| formula | symmetry | theory | result |
|---|---|---|---|
| C13H10INO4 | P-1, #2 | r2SCAN+rVV10 | electrons per atom (filled shells, N 2p) 3.6; band centre from the valence band top (filled shells, N 2p) -3.85 eV; electrons per atom (filled shells, I 5p) 4.9; band centre from the valence band top (filled shells, I 5p) -1.48 eV |
| Np3LiK4O12 | I4/mmm, #139 | r2SCAN+U | electrons per atom (filled shells, K 3p) 6.0; band centre from the valence band top (filled shells, K 3p) -11.74 eV; electrons per atom (filled shells, Np 6d) 1.7; band centre from the valence band top (filled shells, Np 6d) -3.21 eV; electrons per atom (filled shells, Np 5f) 3.6; band centre from the valence band top (filled shells, Np 5f) -1.56 eV |